Calculated properties

[r2SCAN+rVV10 shifted to the HSE06 gap] C14H12Ag2N2O4 (space group C2/c): refractive index extrapolated to infinite wavelength = 1.84, optical permittivity ε_opt = 3.38, refractive index at 589 nm = 1.89, long-wavelength refractive-index anisotropy = 0.283, double refraction for 589 nm light = 0.319, Abbe coefficient = 22
[r2SCAN+rVV10 shifted to the HSE06 gap] Br6CaNpRb (space group P-31c): refractive index extrapolated to infinite wavelength = 1.68, optical permittivity ε_opt = 2.84, refractive index at 589 nm = 1.71, long-wavelength refractive-index anisotropy = 0.023, double refraction for 589 nm light = 0.027, Abbe coefficient = 38
[r2SCAN+rVV10 shifted to the HSE06 gap] Cl8Cu2Mg3 (space group C2/m): refractive index extrapolated to infinite wavelength = 1.78, optical permittivity ε_opt = 3.15, refractive index at 589 nm = 1.80, long-wavelength refractive-index anisotropy = 0.032, double refraction for 589 nm light = 0.031, Abbe coefficient = 43
[r2SCAN+rVV10 shifted to the HSE06 gap] Ce2ErK3S6 (space group C2/m): refractive index extrapolated to infinite wavelength = 2.01, optical permittivity ε_opt = 4.03, refractive index at 589 nm = 2.06, long-wavelength refractive-index anisotropy = 0.098, double refraction for 589 nm light = 0.116, Abbe coefficient = 23
[r2SCAN+U shifted to the HSE06 gap] BaCo3H2O10V2 (space group R-3m): refractive index extrapolated to infinite wavelength = 2.02, optical permittivity ε_opt = 4.09, refractive index at 589 nm = 2.09, long-wavelength refractive-index anisotropy = 0.045, double refraction for 589 nm light = 0.040, Abbe coefficient = 21
[r2SCAN shifted to the HSE06 gap] CsK2O8P2Yb (space group P-3m1): refractive index extrapolated to infinite wavelength = 1.59, optical permittivity ε_opt = 2.52, refractive index at 589 nm = 1.60, long-wavelength refractive-index anisotropy = 0.002, double refraction for 589 nm light = 0.002, Abbe coefficient = 58
[r2SCAN+U shifted to the HSE06 gap] BiO6TiW (space group C2): refractive index extrapolated to infinite wavelength = 2.60, optical permittivity ε_opt = 6.74, refractive index at 589 nm = 2.45, long-wavelength refractive-index anisotropy = 0.110, double refraction for 589 nm light = 0.136, direct absorption onset at α = 1 μm⁻¹ = 1.13 eV
[r2SCAN+rVV10 shifted to the HSE06 gap] Sr2HgNpS5 (space group Cmc21): refractive index extrapolated to infinite wavelength = 2.45, optical permittivity ε_opt = 5.99, refractive index at 589 nm = 2.64, long-wavelength refractive-index anisotropy = 0.068, double refraction for 589 nm light = 0.116, direct absorption onset at α = 1 μm⁻¹ = 2.36 eV
[r2SCAN+rVV10 shifted to the HSE06 gap] Cl6CsPuSn (space group C2): refractive index extrapolated to infinite wavelength = 1.68, optical permittivity ε_opt = 2.83, refractive index at 589 nm = 1.71, long-wavelength refractive-index anisotropy = 0.047, double refraction for 589 nm light = 0.052, Abbe coefficient = 38
[r2SCAN+rVV10 shifted to the HSE06 gap] At2Gd2Ge (space group P-3m1): refractive index extrapolated to infinite wavelength = 3.43, optical permittivity ε_opt = 11.7, refractive index at 589 nm = 2.63, long-wavelength refractive-index anisotropy = 0.741, double refraction for 589 nm light = 1.308, direct absorption onset at α = 1 μm⁻¹ = 0.90 eV
[r2SCAN+U shifted to the HSE06 gap] F6FeHg (space group P-1): refractive index extrapolated to infinite wavelength = 1.86, optical permittivity ε_opt = 3.45, refractive index at 589 nm = 2.08, long-wavelength refractive-index anisotropy = 0.303, double refraction for 589 nm light = 0.613, direct absorption onset at α = 1 μm⁻¹ = 2.36 eV
[r2SCAN+rVV10 shifted to the HSE06 gap] Br6ClRb (space group P1): refractive index extrapolated to infinite wavelength = 2.12, optical permittivity ε_opt = 4.49, refractive index at 589 nm = 2.31, long-wavelength refractive-index anisotropy = 1.008, double refraction for 589 nm light = 1.321, direct absorption onset at α = 1 μm⁻¹ = 3.06 eV
[r2SCAN+U shifted to the HSE06 gap] CoCrO6Sb (space group P42nm): refractive index extrapolated to infinite wavelength = 2.45, optical permittivity ε_opt = 5.98, refractive index at 589 nm = 2.81, long-wavelength refractive-index anisotropy = 0.113, double refraction for 589 nm light = 0.254, direct absorption onset at α = 1 μm⁻¹ = 2.29 eV
[r2SCAN+rVV10 shifted to the HSE06 gap] ErKS2 (space group R-3m): refractive index extrapolated to infinite wavelength = 2.15, optical permittivity ε_opt = 4.61, refractive index at 589 nm = 2.24, long-wavelength refractive-index anisotropy = 0.096, double refraction for 589 nm light = 0.119, Abbe coefficient = 17
[r2SCAN+rVV10 shifted to the HSE06 gap] C8H8O (space group P21/c): refractive index extrapolated to infinite wavelength = 1.74, optical permittivity ε_opt = 3.02, refractive index at 589 nm = 1.78, long-wavelength refractive-index anisotropy = 0.293, double refraction for 589 nm light = 0.335, Abbe coefficient = 24
[r2SCAN shifted to the HSE06 gap] AgN4Na3O12 (space group R32): refractive index extrapolated to infinite wavelength = 1.62, optical permittivity ε_opt = 2.61, refractive index at 589 nm = 1.64, long-wavelength refractive-index anisotropy = 0.314, double refraction for 589 nm light = 0.339, Abbe coefficient = 33